EuCuSeF in P4/nmm | r2SCAN | electron mass (in the ab plane): 0.23 m_e | electron mass (along c): 0.38 m_e
C7H2N4O4 in P2_1/c | r2SCAN+rVV10 | electron mass (at 10° from c): 1.6 m_e | electron mass (along b): 4.2 m_e | electron mass (at 10° from the normal to the bc plane): 6.7 m_e
Li3Cr2(CO3)2(PO4)2 in P1 | r2SCAN+U | electron mass (at 4° from b): 2.9 m_e | electron mass (at 10° from a): 14 m_e
cesium tin sulfide Cs2SnS14 in P2_1/c | r2SCAN+rVV10 | electron mass (at 5° from a): 1.1 m_e | electron mass (along b): 2.5 m_e | electron mass (at 5° from the normal to the ab plane): 3.2 m_e
thallium strontium cerium sulfide Tl2SrCeS4 in P2/m | r2SCAN+rVV10 | electron mass (along b): 6.1 m_e | electron mass (along [101]): 15 m_e
Sr6AsP2Cl3 in C2/m | r2SCAN+rVV10 | electron mass (at 7° from the normal to the ab plane): 0.45 m_e | electron mass (across that direction): 0.47 m_e
BaAu2GeSe2S2 in C2 | r2SCAN+rVV10 | electron mass (at 8° from c): 0.29 m_e | electron mass (at 8° from the normal to the bc plane): 0.38 m_e | electron mass (along b): 0.43 m_e
Fe9(PO4)8 in P-1 | r2SCAN+U | electron mass (at 12° from [011]): 20 m_e